Computed values

We ran hybrid DFT (HSE06) on Hf2ZrMoC4 (space group Pmmm) (remark: doubtful: the average over energy may be far from the value at the Fermi level itself, and can even change the other way) and found that its density of states within about 0.2 eV of the Fermi energy is 0.293 states/eV per atom.

We ran DFT (PBEsol) on Ba3LaC4 (space group I4/mmm) (remark: doubtful: a missing or small moment may come from starting with too little spin, or none) and found that its density of states within about 0.2 eV of the Fermi energy is 0.926 states/eV per atom.

When Pt7Ni2 (space group P-31m) is calculated with r²SCAN+rVV10, the density of states within about 0.2 eV of the Fermi energy is 0.873 states/eV per atom, the DOS spin polarization near EF is -24.19 % and the maximum site-projected spin moment is 1.224 μB.

We ran rMS-RPBEl on NiF3 (space group R-3c) (on the lattice of PdF3) and found that its density of states within about 0.2 eV of the Fermi energy is 0.197 states/eV per atom and its maximum site-projected spin moment is 1.064 μB.

When HfAg8 (space group I4/mmm) is calculated with DFT (r2SCAN), the density of states within about 0.2 eV of the Fermi energy is 0.531 states/eV per atom.

We ran LAK on orthorhombic PdSi (-1.2% strain applied along the [001] axis) and found that its density of states within about 0.2 eV of the Fermi energy is 0.265 states/eV per atom.

We ran DFT (PBEsol) on TiMoSi3C5 (space group P3m1) (under biaxial strain of +2% in the (0001) plane) and found that its density of states within about 0.2 eV of the Fermi energy is 0.340 states/eV per atom, its ΔE vs. the undeformed cell is 11.89 meV atom⁻¹ and its mean in-plane normal stress in the tension-positive convention is 8.207 GPa.

When Mg2Pt2ZnIn (space group P-4m2) (P = 2 GPa) is calculated with DFT (LDA), the density of states within about 0.2 eV of the Fermi energy is 0.403 states/eV per atom.

When Ti3Ga (space group Cmcm) (on the lattice of Ti3Pb) is calculated with DFT (r2SCAN) (remark: doubtful: the average over energy may be far from the value at the Fermi level itself, and can even change the other way), the density of states within about 0.2 eV of the Fermi energy is 0.927 states/eV per atom.

We ran v2-sregTM on TiPt (space group P21/m) and found that its density of states within about 0.2 eV of the Fermi energy is 0.852 states/eV per atom and its ⟨vF⟩ is 3.571 10⁵ m/s.

When SrRu2S4O2 (space group C2) (under biaxial strain of -2% in the (001) plane) is calculated with MS1, the density of states within about 0.2 eV of the Fermi energy is 0.534 states/eV per atom.

When Al2In2N2PAs (space group Pmm2) (under biaxial strain of +2% in the (100) plane) is calculated with DFT (r2SCAN), the density of states within about 0.2 eV of the Fermi energy is 0.116 states/eV per atom, the ΔE vs. the undeformed cell is 7.796 meV atom⁻¹ and the mean in-plane normal stress in the tension-positive convention is 3.542 GPa.

We ran r²SCAN+rVV10 on Zr4As3O (space group Cmmm) and found that its density of states within about 0.2 eV of the Fermi energy is 0.468 states/eV per atom.

When the (010) face of TaW3Mo4 (space group Immm) (slab thickness = 4.5 Å) is calculated with DFT (PBEsol), the density of states within about 0.2 eV of the Fermi energy is 0.976 states/eV per atom.

When NiSi2 (space group Fm-3m) is calculated with DFT (LDA), the density of states within about 0.2 eV of the Fermi energy is 0.295 states/eV per atom and the ⟨vF⟩ is 6.732 10⁵ m/s.

When the (110) face of Zr2AsN (space group P4/mmm) (slab thickness = 10.1 Å) is calculated with rev-vdW-DF2, the density of states within about 0.2 eV of the Fermi energy is 0.476 states/eV per atom.

When L12 Mg3In (space group Pm-3m) is calculated with r²SCAN+SOC, the density of states within about 0.2 eV of the Fermi energy is 0.364 states/eV per atom and the ⟨vF⟩ is 10.80 10⁵ m/s.

When SnTaGe2 (space group Pmc21) is calculated with OFR2, the density of states within about 0.2 eV of the Fermi energy is 0.486 states/eV per atom.

We ran HSEsol on B2 CoZr (space group Pm-3m) (remark: not the ground state) and found that its density of states within about 0.2 eV of the Fermi energy is 0.366 states/eV per atom, its DOS spin polarization near EF is 44.59 % and its maximum site-projected spin moment is 1.713 μB.

When Hf4TiTa (space group Amm2) is calculated with DFT (LDA), the density of states within about 0.2 eV of the Fermi energy is 1.748 states/eV per atom.

In experiments on unstrained Pd (Fm-3m), the plasma energy is 5.67 eV (from infrared Drude fit, optical) and the plasma energy is 5.5 eV. When Pd (space group Fm-3m) (-0.8% uniaxial strain along [111]) is calculated with BLYP, the density of states within about 0.2 eV of the Fermi energy is 2.483 states/eV per atom, the ⟨vF⟩ is 2.548 10⁵ m/s, the direction-averaged ωp is 6.532 eV, the unscreened plasma energy in the basal plane is 6.438 eV, the free-carrier plasma energy in the c direction is 6.717 eV and the product of resistivity and electron mean free path, averaged over directions is 4.858 10⁻¹⁶ Ω m².

We ran MS-PBEl on the (11-20) face of ZrCo2P2 (space group P-3m1) (slab thickness = 5.4 Å) and found that its density of states within about 0.2 eV of the Fermi energy is 0.855 states/eV per atom.

When NiAs-type AlP (P = 2 GPa) is calculated with DFT (r2SCAN), the density of states within about 0.2 eV of the Fermi energy is 0.120 states/eV per atom.

When the (0001) surface of U2N3 (space group P-3m1) (5.7 Å film) is calculated with MS1, the density of states within about 0.2 eV of the Fermi energy is 0.818 states/eV per atom, the DOS spin polarization near EF is 99.99 % and the maximum site-projected spin moment is 1.545 μB.

When Fe5Si (space group Cmmm) is calculated with DFT (r2SCAN), the density of states within about 0.2 eV of the Fermi energy is 0.565 states/eV per atom, the DOS spin polarization near EF is -17.67 % and the maximum site-projected spin moment is 2.553 μB.

When Pd2AuIn (space group P4/mmm) is calculated with HISS, the density of states within about 0.2 eV of the Fermi energy is 0.140 states/eV per atom, the arithmetic mean of the Voigt and Reuss shear moduli is 55.84 GPa, the VRH Young's modulus is 148.9 GPa, the c11 is 202.6 GPa, the c12 is 113.0 GPa and the c13 is 127.7 GPa.

We ran hybrid DFT (HSE06) on SrRhAl4Si2 (space group P4/mmm) and found that its density of states within about 0.2 eV of the Fermi energy is 0.153 states/eV per atom.

We ran r²SCAN+SOC on YCu2Al3 (space group P6/mmm) (+1.5% shear deformation between [0001] and [11-20]) and found that its density of states within about 0.2 eV of the Fermi energy is 0.234 states/eV per atom, its ΔE vs. the undeformed cell is 1.008 meV atom⁻¹ and its shear stress component is 1.311 GPa.

When the (0001) face of Co2GaGe2 (space group P-3m1) (slab thickness = 9.4 Å) is calculated with WC, the density of states within about 0.2 eV of the Fermi energy is 0.565 states/eV per atom.

We ran DFT (PBEsol) on RhN2 (space group Pnnm) (-0.8% uniaxial strain along [010]) and found that its density of states within about 0.2 eV of the Fermi energy is 0.489 states/eV per atom, its ΔE vs. the undeformed cell is 1.295 meV atom⁻¹ and its applied uniaxial stress (σ > 0 for tension) is -5.165 GPa.

We ran DFT (r2SCAN) on LaIrCoO6 (space group P312) (P = 4 GPa) and found that its density of states within about 0.2 eV of the Fermi energy is 0.158 states/eV per atom, its DOS spin polarization near EF is -4.26 % and its maximum site-projected spin moment is 1.351 μB.

We ran LAK on ZrNbO4 (space group R-3m) and found that its density of states within about 0.2 eV of the Fermi energy is 1.052 states/eV per atom.